DFT results

Ba3(BO3)2 (space group R-3c) by r²SCAN => strongest infrared line wavenumber 1182 cm⁻¹, highest infrared intensity among the vibrational modes 3655 km/mol, sum of IR intensities 8115 km/mol, largest ωLO among the polar modes 1292 cm⁻¹
La3YO6 (space group Ia-3) by r²SCAN => strongest infrared line wavenumber 265 cm⁻¹, highest infrared intensity among the vibrational modes 3918 km/mol, sum of IR intensities 9055 km/mol, largest ωLO among the polar modes 551 cm⁻¹
K3NpO4(OH)2·2H2O (space group P21/c) by r²SCAN => strongest infrared line wavenumber 3012 cm⁻¹, highest infrared intensity among the vibrational modes 4185 km/mol, sum of IR intensities 15099 km/mol, largest ωLO among the polar modes 3557 cm⁻¹